| Crystal | Symmetry | Theory | Remark | Result |
|---|---|---|---|---|
| epsilon-TiH2 | I4/mmm, #139 | PET-OMAD-S (machine-learned potential) | - | unit cell volume (Z = 2) 41.71 Å³ |
| tetragonal Ni2PtCoSi4 | I4mm, #107 | r²SCAN+rVV10+SOC | - | unit-cell volume 190.2 Å³; number of atoms in the cell 16 |
| La2GeBr2 | P-3m1 | r²SCAN+D4 | - | unit-cell volume (Z = 1) 169.3 Å³; volume per atom 33.86 Å³ |
| orthorhombic Hg2LaF7 | Imm2, #44 | r²SCAN | - | volume of the conventional unit cell (20 atoms) 273.2 Å³; volume per atom 13.66 Å³ |
| monoclinic C7H8N4Te | P21, #4 | rVV10 | doubtful: the cell isn't fully relaxed | cell volume V 438.0 Å³; number of formula units Z 2 |
| tetragonal ZnCu2Sr2O2Se2 | I4/mmm, #139 | MACE-MPA-0 (machine-learned potential) | - | unit cell volume (18 atoms) 311.6 Å³ |
| tetragonal Ni2MgEr2 | P4/mbm, #127 | r²SCAN | - | volume of the conventional unit cell (10 atoms) 193.2 Å³ |
| monoclinic Sn2Cd2Sb3N | C2, #5 | r²SCAN+rVV10 | - | unit cell volume 453.1 Å³; number of formula units Z 2; volume per atom 28.32 Å³ |
| tetragonal TlLi2AsO4 | I-42m, #121 | HSE06 | - | unit cell volume (16 atoms) 216.0 Å³; volume per atom 13.50 Å³ |
| tetragonal Al4CuMo5 | P4/mmm, #123 | BEEF-vdW | - | cell volume (Z = 1) 151.6 Å³; volume per atom 15.16 Å³ |
| SrAu2Al3 | P6/mmm | SevenNet-l3i5 (machine-learned potential) | - | cell volume (Z = 1) 124.3 Å³ |
| tetragonal Al2Ru | I4/mmm, #139 | MACE-MPA-0+D3(BJ) (machine-learned potential) | - | unit cell volume (6 atoms) 80.17 Å³ |
| tetragonal Cu2V6CO | P4/mmm, #123 | PBE | - | cell volume (10 atoms) 120.7 Å³; volume per atom 12.07 Å³ |
| InGa2P3 | Cmc21 | PET-OMAD-S (machine-learned potential) | - | volume of the unit cell (24 atoms) 522.6 Å³; volume per atom 21.78 Å³ |
| In2Al5Sb4As3 | R3m | optB88-vdW | - | unit-cell volume (hexagonal axes, 42 atoms) 1223 Å³; volume per atom 29.12 Å³ |
| CsCl-type NH4Cl | P-43m, #215 | PBE | - | unit cell volume 58.62 Å³; number of formula units Z 1; volume per atom 9.770 Å³ |
| CaMoO3 | P-1 | r²SCAN+U | - | volume of the unit cell 240.8 Å³; number of atoms in the cell 20; volume per atom 12.04 Å³ |
| hexagonal AlPdTi | P63/mmc, #194 | PBEsol | - | unit cell volume (6 atoms) 89.55 Å³ |
| cubic HgSe2 | Fm-3m, #225 | OFR2 | - | cell volume (Z = 4) 298.6 Å³; volume per atom 24.88 Å³ |
| tetragonal V3Se | I-42m, #121 | r²SCAN | - | unit cell volume (Z = 8) 436.2 Å³ |
| monoclinic Ru3FeCa2Si2P2 | C2, #5 | PET-OMat-S (machine-learned potential) | - | unit cell volume 323.1 Å³; number of atoms in the cell 20 |
| rhombohedral RbClO3 | R3m, #160 | PBE0 | - | unit cell volume (hexagonal axes) 285.0 Å³; number of formula units Z 3 |
| rhombohedral Ag4Pt | R-3m, #166 | PBE | - | unit cell volume (hexagonal axes, 15 atoms) 256.7 Å³; volume per atom 17.11 Å³ |
| monoclinic PtSnTi2Se8 | P2/m, #10 | rVV10 | - | cell volume V 285.2 Å³; number of atoms in the cell 12 |